{"compound": "CoPtSi2", "space_group": "Pmc21", "method": "BEEF-vdW", "unit cell volume [Å³]": 108.1, "number of atoms in the cell": 8}
{"compound": "NbCuTe2", "space_group": "P21/m", "method": "DFT (r2SCAN)", "conventional cell volume (8 atoms) [Å³]": 181.5}
{"compound": "SnBr2O3S2", "space_group": "P3121", "method": "r2SCAN+D3(BJ)", "volume of the conventional unit cell [Å³]": 515.5, "number of atoms in the cell": 24}
{"compound": "YRuGa4", "space_group": "P21/m", "method": "DFT (r2SCAN)", "cell volume V [Å³]": 211.7, "number of formula units Z": 2}
{"compound": "NbOBr2", "space_group": "P-1", "method": "rev-vdW-DF2", "cell volume [Å³]": 183.8, "number of formula units Z": 2, "volume per atom [Å³]": 22.98}
{"compound": "SrReF6", "space_group": "Fm-3m", "method": "hybrid DFT (HSE06)", "unit-cell volume (32 atoms) [Å³]": 666.2, "volume per atom [Å³]": 20.82}
{"compound": "B2NP", "space_group": "Cm", "method": "GFN1-xTB (tight binding)", "unit-cell volume (Z = 2) [Å³]": 78.59}
{"compound": "ZrWN2", "space_group": "P4/mmm", "method": "MACE-MPA-0 (machine-learned potential)", "volume of the conventional unit cell [Å³]": 45.17, "number of formula units Z": 1}
{"compound": "SeOBr2", "space_group": "P21/c", "method": "r2SCAN+D4", "cell volume V [Å³]": 457.9, "number of formula units Z": 4, "volume per atom [Å³]": 28.62}
{"compound": "BaPtSe", "space_group": "P63/mmc", "method": "DFT (r2SCAN)", "cell volume [Å³]": 154.6, "number of atoms in the cell": 6, "volume per atom [Å³]": 25.76}
{"compound": "HfTiN", "space_group": "Cmmm", "method": "DFT (r2SCAN)", "cell volume (Z = 4) [Å³]": 165.7}
{"compound": "Cd5Mg3Se6Te2", "space_group": "R3m", "method": "DFT (r2SCAN)", "unit cell volume (hexagonal axes) [Å³]": 1413, "number of formula units Z": 3, "volume per atom [Å³]": 29.45}